crystal, symmetry, system, method, remark, formation energy [eV/atom], measured
CaK2I2Cl2, #139, -, r²SCAN+rVV10, -, -2.15, -
Ac3LaCs4Te8, #166, -, r²SCAN+rVV10, -, -1.77, -
Na5F4Br, #87, -, r²SCAN+D3(BJ), -, -2.67, -
CoZnAl2, Cmcm, -, MACE-MPA-0 (machine-learned potential), -, -0.26, -
Co2CuNaF8, #65, -, r²SCAN+U, -, -2.27, -
La3InB, Pm-3m, -, DFT-r2SCAN, -, -0.27, -
2H-niobium diselenide, -, -, r²SCAN+rVV10, -, -1.01, -
palladium silicide, #189, -, "MACE-MPA-0 (a learned potential that was trained on PBE), at its own relaxed structure and not DFT's", -, -0.69, formation enthalpy -240 kJ/mol (298 K)
beta-niobium subcarbide, #162, -, DFT-PBEsol, -, -0.56, "Nb2C (cph metal sublattice): formation enthalpy -195 kJ/mol, or -0.673 eV/atom (298 K)"
InZnY, #12, -, PET-MAD-S 1.6 (machine-learned potential), -, -0.59, -
ZnBa2, #140, -, DFT-HSE06, doubtful: it includes the strain energy of another functional's geometry, -0.06, -
CuCdAlS3, C2221, -, DFT-HSE06, -, -0.90, -
Li2AuBi, Pnma, -, r²SCAN+D4, -, -0.49, -
Bi2Mg2AsP, #5, -, DFT-HSE06, -, -0.24, -
Al12Nb, #204, -, DFT-r2SCAN, -, -0.06, -
Cu2LuLaO4, #164, -, DFT-HSE06, -, -2.46, -
FeZr2, #139, -, MACE-MPA-0 (machine-learned potential), -, -0.09, -
In12PtY4, #229, -, DFT-r2SCAN, -, -0.54, -
W2NbLa2TlO12, #15, -, DFT-r2SCAN, -, -2.83, -
Zn2CuSrGe, #107, -, DFT-r2SCAN, -, -0.33, -
Ga2Ru3Y5, #199, -, DFT-r2SCAN, -, -0.53, -
Ca6AsP2Cl3, #12, -, r²SCAN+rVV10, -, -1.96, -
SrCa2BiP, P4/mmm, -, r²SCAN+rVV10, -, -1.12, -
AgPtTi4, #123, -, r²SCAN+SOC, -, -0.39, -
Zr5AlPb3, P63/mcm, -, DFT-r2SCAN, -, -0.45, -
SnGe4SSe4, #160, -, rev-vdW-DF2, -, -0.31, -
In4NiCoCa2, #38, -, MACE-MPA-0 (machine-learned potential), -, -0.30, -
NiCuF6, #2, -, r²SCAN+U, -, -1.69, -
CuTi2ZrN, #123, -, PET-OMAD-S (machine-learned potential), -, -0.84, -
Nb0.75Ta2.25B4, Immm, random alloy, DFT-r2SCAN, -, -0.83, -
IrLa6O12, #148, -, DFT-r2SCAN, -, -3.13, -
Ta4VHfSi4, #83, -, mBEEF, -, -0.51, -